Simulation summary

Q: What does hybrid DFT (HSE06) give for Rb2HfI5Br (I4mm)?
A: The calculated Eg^dir is 2.92 eV, the calculated SOC-corrected band gap is 2.63 eV and the calculated lowest direct bandgap including spin-orbit interaction is 2.63 eV.

Task: estimate the hybrid DFT (HSE06) result for C8H16N2O4 (P2_1).
Answer: calculated Eg^dir 6.35 eV and calculated SOC-corrected band gap 6.20 eV